Formula, Symmetry, Functional, Result
Zn3GeO4, P1, r2SCAN, volume of the unit cell 112.2 Å³; number of atoms in the cell 8
orthorhombic Ti2GeO, Cmmm, PBE+U, volume of the unit cell (Z = 2) 117.5 Å³; volume per atom 14.68 Å³
orthorhombic Cu3Si, Pmmm, r2SCAN, volume of the unit cell (4 atoms) 47.04 Å³
HfW2Sn, P21/m, PBEsol, volume of the unit cell 146.6 Å³; number of atoms in the cell 8; volume per atom 18.32 Å³
tetragonal Sn2ZnSe3, I4/mmm, PBEsol, volume of the unit cell (Z = 2) 290.4 Å³
monoclinic CoTa5, C2/m, PBEsol, volume of the unit cell 196.7 Å³; number of atoms in the cell 12; volume per atom 16.39 Å³
Fe6Sn3SiGe2, Immm, PBEsol, volume of the unit cell 312.0 Å³; number of atoms in the cell 24
rhombohedral Al6Au12Cu, R-3, r2SCAN, "volume of the unit cell (hexagonal axes, 57 atoms) 970.1 Å³"
TiTa2Mo, F-43m, r2SCAN, volume of the unit cell 271.2 Å³; number of atoms in the cell 16
cubic PdCs2H6, Fm-3m, LDA, volume of the unit cell (36 atoms) 657.5 Å³; volume per atom 18.26 Å³
triclinic Fe2Cl13, P-1, r2SCAN+U+rVV10, volume of the unit cell 414.6 Å³; number of formula units Z 1
CaMg14Zr, P-6m2, r2SCAN, volume of the unit cell 377.4 Å³; number of formula units Z 1; volume per atom 23.59 Å³
orthorhombic TaZrSc2N5, Cmcm, r2SCAN, volume of the unit cell (36 atoms) 414.7 Å³
D024 Pd3Hf, -, r2SCAN, volume of the unit cell 252.4 Å³; number of atoms in the cell 16
orthorhombic ordered NaSn0.5Ge0.5Te2, Fmm2, optB88-vdW, volume of the unit cell (32 atoms) 1199 Å³
Cr4GaTlC2, P-6m2, PBEsol, volume of the unit cell 93.79 Å³; number of atoms in the cell 8; volume per atom 11.72 Å³